DFT results

DFT (r2SCAN) predicts that cubic ordered LiBa0.5Sr0.5H3 (space group Fm-3m) has a mean Bader atomic volume of lithium of 3.3 Å3, a mean Bader atomic volume of barium of 24.6 Å3, a mean Bader atomic volume of strontium of 19.1 Å3 and a mean Bader atomic volume of hydrogen of 11.5 Å3.

DFT (r2SCAN) gives tetragonal K2O2Cl (space group I4/mmm) a mean Bader atomic volume of potassium of 19.7 Å3, a mean Bader atomic volume of chlorine of 32.3 Å3 and a mean Bader atomic volume of oxygen of 15.2 Å3.

DFT (r2SCAN) predicts that MnRhAs2 (space group Pmc21) has a mean Bader atomic volume of manganese of 11.0 Å3, a mean Bader atomic volume of rhodium of 15.8 Å3 and a mean Bader atomic volume of arsenic of 18.4 Å3.

DFT (r2SCAN) predicts that tetragonal ordered Ta0.5Nb2.5W (space group I4/mmm) has a mean Bader atomic volume of tantalum of 18.9 Å3, a mean Bader atomic volume of niobium of 16.1 Å3 and a mean Bader atomic volume of tungsten of 19.9 Å3.

r2SCAN+U predicts that monoclinic Fe5Mn3Ca2Sr6O24 (space group P2) has a mean Bader atomic volume of strontium of 14.7 Å3, a mean Bader atomic volume of calcium of 11.7 Å3, a mean Bader atomic volume of manganese of 6.6 Å3, a mean Bader atomic volume of iron of 6.6 Å3 and a mean Bader atomic volume of oxygen of 11.7 Å3.

DFT (r2SCAN) gives rhombohedral Sc8CTe3Se3 (space group R-3m) a mean Bader atomic volume of scandium of 13.1 Å3, a mean Bader atomic volume of carbon of 19.9 Å3, a mean Bader atomic volume of tellurium of 41.7 Å3 and a mean Bader atomic volume of selenium of 33.4 Å3.

DFT (r2SCAN) gives tetragonal RhNi3Sr2Ge4 (space group P-4m2) a mean Bader atomic volume of strontium of 17.0 Å3, a mean Bader atomic volume of nickel of 15.5 Å3, a mean Bader atomic volume of rhodium of 20.0 Å3 and a mean Bader atomic volume of germanium of 18.7 Å3.

DFT (r2SCAN) gives Ca28Al11 (space group Imm2) a mean Bader atomic volume of calcium of 18.8 Å3 and a mean Bader atomic volume of aluminum of 67.3 Å3.

DFT (r2SCAN) predicts that monoclinic RhCaF5 (space group C2/c) has a mean Bader atomic volume of calcium of 11.6 Å3, a mean Bader atomic volume of rhodium of 12.3 Å3 and a mean Bader atomic volume of fluorine of 15.6 Å3.

DFT (r2SCAN) predicts that rhombohedral OsLi4H6 (space group R-3c) has a mean Bader atomic volume of lithium of 3.7 Å3, a mean Bader atomic volume of osmium of 21.1 Å3 and a mean Bader atomic volume of hydrogen of 10.3 Å3.

DFT (r2SCAN) gives Ta4V2C3S3 (space group C2/c) a mean Bader atomic volume of tantalum of 11.9 Å3, a mean Bader atomic volume of vanadium of 9.0 Å3, a mean Bader atomic volume of carbon of 11.6 Å3 and a mean Bader atomic volume of sulfur of 18.6 Å3.

r2SCAN+rVV10 predicts that monoclinic GaTl2NaI4 (space group P2/m) has a mean Bader atomic volume of sodium of 10.5 Å3, a mean Bader atomic volume of thallium of 33.4 Å3, a mean Bader atomic volume of gallium of 24.6 Å3 and a mean Bader atomic volume of iodine of 50.0 Å3.